First-principles data

| Crystal | Symmetry | Functional | Result |
|---|---|---|---|
| Hg4Zn3Se2Te5 | R3m, rhombohedral | GGA-PBEsol | conventional cell volume (hexagonal axes) 1263 Å³; number of formula units Z 3 |
| CdSrF2I2 | R-3m, rhombohedral | PBE+D3 | conventional cell volume (hexagonal axes) 491.2 Å³; number of atoms in the cell 18 |
| Na6VH8 | Fm-3m | r²SCAN | conventional cell volume (Z = 4) 810.0 Å³ |
| AgCu3S2 | R-3m, rhombohedral | r²SCAN | conventional cell volume (hexagonal axes, 18 atoms) 286.1 Å³; volume per atom 15.90 Å³ |
| Ba4Bi3CuO12 | Im-3m, cubic | r²SCAN | conventional cell volume (Z = 2) 610.8 Å³ |
| Ir2PdGe | Cm | r²SCAN | conventional cell volume 481.0 Å³; number of formula units Z 8 |
| CaPt3Si | I4mm, tetragonal | r²SCAN | conventional cell volume (Z = 2) 177.8 Å³ |
| Hg4ZnS5 | I-4m2, tetragonal | Stillinger-Weber (force field) | conventional cell volume 479.1 Å³; number of atoms in the cell 20; volume per atom 23.95 Å³ |
| Mn3Ni3SbAs2 | I-4m2, tetragonal | r²SCAN | conventional cell volume 278.6 Å³; number of formula units Z 2 |
| Si2P2S | Imm2, orthorhombic | r²SCAN | conventional cell volume (10 atoms) 203.6 Å³; volume per atom 20.36 Å³ |
| NiGaSbS4 | Pnma | r2SCAN+rVV10 | conventional cell volume (Z = 4) 588.8 Å³; volume per atom 21.03 Å³ |
| InAl4Sb5 | Imm2 | DFT-LDA | conventional cell volume 584.4 Å³; number of atoms in the cell 20 |
| NbWSe4 | P-6m2 | r2SCAN+rVV10 | conventional cell volume 128.7 Å³; number of formula units Z 1; volume per atom 21.44 Å³ |
| BaPbSn2O6 | P4/mmm, tetragonal | MACE-MPA-0 (machine-learned potential) | conventional cell volume 143.3 Å³; number of formula units Z 1 |
| Pb2BiNbO6 | P4/mmm, tetragonal | PBEsol+U | conventional cell volume 149.8 Å³; number of formula units Z 1 |
| In6P5As | C222 | SevenNet-0 (machine-learned potential) | conventional cell volume (Z = 2) 643.0 Å³ |
| Zn2Cd2SeS2Te | Cm, monoclinic | Stillinger-Weber (force field) | conventional cell volume 402.2 Å³; number of atoms in the cell 16; volume per atom 25.14 Å³ |
| BiMgF5 | P2_1/c, monoclinic | r²SCAN | conventional cell volume 392.3 Å³; number of atoms in the cell 28; volume per atom 14.01 Å³ |
| Ru2PdNiSi4 | Pm, monoclinic | SevenNet-0 (machine-learned potential) | conventional cell volume 108.8 Å³; number of atoms in the cell 8 |
| Sc3BN | R-3m, rhombohedral | GGA-PBEsol | conventional cell volume (hexagonal axes, 60 atoms) 879.6 Å³ |
| Sr2TiNbSe6 | P-3m1, trigonal | PET-OMAD-S (machine-learned potential) | conventional cell volume (10 atoms) 240.0 Å³ |
| Ta2Al | I4/mmm | r²SCAN | conventional cell volume 103.8 Å³; number of formula units Z 2 |
| AuRhO2 | P6_3/mmc, hexagonal | r²SCAN | conventional cell volume (8 atoms) 102.0 Å³ |
| cubic CsPbCl3 | Pm-3m | DFT-LDA | conventional cell volume (5 atoms) 168.4 Å³; volume per atom 33.68 Å³ |